Simulation summary

compound	system	method	min. optical phonon freq. at Γ (imag. as negative) [1/cm]
4Hb-tantalum disulfide	-1.5% (11-20) biaxial strain	r2SCAN+D3(BJ)	21.96